Computed values

Th₄O₄SeS₃ (I4mm, #107) / SevenNet-0 (machine-learned potential) / conventional cell volume (24 atoms) 440.7 Å³ / volume per atom 18.36 Å³
AgPbF8 (C2/m) / PBE / conventional cell volume 342.8 Å³ / number of atoms in the cell 20 / volume per atom 17.14 Å³
ordered InTe₀.₂₅Se₀.₅S₀.₂₅ (Pm, #6) / MACE-MPA-0+D3(BJ) (machine-learned potential) / conventional cell volume 246.7 Å³ / number of atoms in the cell 8
MgNi₂Cu₃ (P6/mmm, #191) / EAM (force field) / conventional cell volume (Z = 1) 87.35 Å³
bcc elemental tin / LDA / conventional cell volume (2 atoms) 52.35 Å³
V2N (I41/amd) / vdW-DF2 / conventional cell volume (Z = 4) 132.8 Å³ / volume per atom 11.06 Å³
Hf₅Cd₂Sn₃B₆ (P3m1, #156) / r2SCAN / conventional cell volume (16 atoms) 252.2 Å³
Cu₃AuLi₆ (C2, #5) / PBEsol / conventional cell volume 269.5 Å³ / number of atoms in the cell 20